With PBEsol+DMFT, we obtain for tetragonal Ta<sub>2</sub>NbZrGe<sub>2</sub> (P4mm) a Sommerfeld parameter γ of 6.882 mJ/(mol K²).